Q: What does r2SCAN give for BiCdMgBaSb (P3m1)?
A: The volume of the conventional unit cell (5 atoms) is 167.3 Å³.

Task: estimate the PBEsol result for ZnLi3Sc4 (P4/mmm).
Answer: volume of the conventional unit cell (Z = 1) 158.7 Å³

Task: estimate the r2SCAN result for TaZr17Zn17N36 (Cm).
Answer: volume of the conventional unit cell 1758 Å³, number of atoms in the cell 142 and volume per atom 12.38 Å³

Q: What does PBE give for diamond-cubic Ge (Fd-3m)?
A: The volume of the conventional unit cell is 191.2 Å³ and the number of atoms in the cell is 8.

Task: estimate the r2SCAN result for Sr2OTe (Cmcm).
Answer: volume of the conventional unit cell 456.3 Å³ and number of formula units Z 4

Task: estimate the r2SCAN result for NiCaO2 (P4/mmm).
Answer: volume of the conventional unit cell (Z = 1) 45.60 Å³ and volume per atom 11.40 Å³

Q: What does MACE-MPA-0 (machine-learned potential) give for NiCoFe2 (P3m1)?
A: The volume of the conventional unit cell (4 atoms) is 46.49 Å³.

Task: estimate the LDA result for Au3Co (P4/mmm) (remark: not the ground state).
Answer: volume of the conventional unit cell (4 atoms) 60.32 Å³

Q: What does r²SCAN+U give for CsZnVP6O18 (P1)?
A: The volume of the conventional unit cell is 399.6 Å³, the number of formula units Z is 1 and the volume per atom is 14.80 Å³.

Task: estimate the PBEsol result for Al4Co4TiTa (Cmmm).
Answer: volume of the conventional unit cell 261.6 Å³ and number of formula units Z 2

Q: What does PET-OMAD-S (machine-learned potential) give for Pd2BaSb (R-3m)?
A: The volume of the conventional unit cell (hexagonal axes, Z = 3) is 299.5 Å³.

Q: What does PBE give for YTaO4 (P-4m2)?
A: The volume of the conventional unit cell (6 atoms) is 69.72 Å³.

Q: What does PBE give for Be3Pr4Si3B6 (Amm2)?
A: The volume of the conventional unit cell (32 atoms) is 491.5 Å³.

Task: estimate the LDA result for Sn2GeSSe5 (Cm).
Answer: volume of the conventional unit cell 417.3 Å³ and number of atoms in the cell 18

Task: estimate the SevenNet-l3i5 (machine-learned potential) result for Nb3HfN4 (Pm-3m).
Answer: volume of the conventional unit cell (8 atoms) 89.50 Å³

Task: estimate the LDA result for ZnO (F-43m).
Answer: volume of the conventional unit cell 92.01 Å³ and number of atoms in the cell 8

Task: estimate the PBEsol result for super-Cmcm InSb.
Answer: volume of the conventional unit cell (24 atoms) 648.3 Å³

Task: estimate the r2SCAN result for W10Ti3C13 (P63/mmc).
Answer: volume of the conventional unit cell (52 atoms) 533.5 Å³

Task: estimate the PBE result for TiPbLi2O4 (I-4m2).
Answer: volume of the conventional unit cell 203.3 Å³ and number of atoms in the cell 16

Q: What does r2SCAN give for Zn7CuO8 (P4/mmm)?
A: The volume of the conventional unit cell is 154.6 Å³ and the number of atoms in the cell is 16.

Task: estimate the r²SCAN+rVV10 result for SnIn2ZnO6 (Ibca).
Answer: volume of the conventional unit cell 981.6 Å³ and number of atoms in the cell 80

Task: estimate the LDA result for Pb3Zr2Te7 (I4/mmm).
Answer: volume of the conventional unit cell 770.6 Å³, number of formula units Z 2 and volume per atom 32.11 Å³

Q: What does SCAN+rVV10 give for A15 PtNb3 (Pm-3n)?
A: The volume of the conventional unit cell is 135.2 Å³, the number of formula units Z is 2 and the volume per atom is 16.90 Å³.

Task: estimate the r2SCAN result for La2GeSi3 (Imm2).
Answer: volume of the conventional unit cell 268.6 Å³ and number of formula units Z 2

Q: What does SevenNet-l3i5 (machine-learned potential) give for NbZrSr2O6 (P4/mmm)?
A: The volume of the conventional unit cell (Z = 1) is 142.2 Å³ and the volume per atom is 14.22 Å³.

Task: estimate the r2SCAN result for PuBa6O8 (Fm-3m).
Answer: volume of the conventional unit cell 1292 Å³, number of formula units Z 4 and volume per atom 21.53 Å³

Task: estimate the r²SCAN+rVV10 result for PdPt4Cr (Pmmm).
Answer: volume of the conventional unit cell 88.52 Å³ and number of formula units Z 1

Task: estimate the r2SCAN result for SnHgYK (F-43m).
Answer: volume of the conventional unit cell (16 atoms) 465.8 Å³

Q: What does r²SCAN+rVV10 give for IrW (I41/amd)?
A: The volume of the conventional unit cell is 118.9 Å³ and the number of formula units Z is 4.

Q: What does HSE06 give for Pd6K7Se12I (R3m)?
A: The volume of the conventional unit cell (hexagonal axes, Z = 3) is 2215 Å³.

Q: What does PBEsol give for ZnInGaTe4 (I-4)?
A: The volume of the conventional unit cell is 434.8 Å³ and the number of formula units Z is 2.

Task: estimate the r²SCAN+SOC result for Cu2ZrSiGe (Cmcm).
Answer: volume of the conventional unit cell 296.4 Å³, number of formula units Z 4 and volume per atom 14.82 Å³